First-principles data

W3Se4S2 [P-6m2], Re on W's site, site 2h at 1/3 2/3 0.32 by r2SCAN+rVV10 with HSE06 band edges (remark: The perfect crystal gains by a distortion that a defect or a carrier set off in another calculation, so it is probably unstable at 0 K, and these numbers are for the undistorted form) -> transition level above valence band (+1/0) 1.02 eV, transition level below conduction band (+1/0) 0.06 eV